DFT results

DFT-HSE06 gives Co₆PtNi₂ in P3̄m1, No. 164 a cell volume V of 110.5 Å³ and a number of atoms in the cell of 9.
DFT-PBEsol predicts that CdAs₂ in I4₁22, No. 98 has a unit cell volume of 295.9 Å³ and a number of atoms in the cell of 12.
HISS gives Al₅N₂Sb₃ in Imm2, No. 44 a volume of the conventional unit cell (Z = 2) of 386.6 Å³.
PET-OMat-S (machine-learned potential) predicts that MgCd₃SeTe₂S in Pm, No. 6 has a cell volume of 251.3 Å³ and a number of formula units Z of 1.
PET-MAD-S 1.6+D3(BJ) (machine-learned potential) gives CF4 in Cmc21 a unit cell volume of 243.7 Å³ and a number of formula units Z of 4.
PBE+D4 gives gray As in R-3m a unit cell volume (hexagonal axes, 6 atoms) of 125.3 Å³.
DFT-r2SCAN gives BAl6Sb6As in R3m a unit-cell volume (hexagonal axes, 42 atoms) of 1132 Å³.
PET-OMat-S (machine-learned potential) gives V₆GeSi in Pm3̄, No. 200 a unit-cell volume of 106.2 Å³ and a number of formula units Z of 1.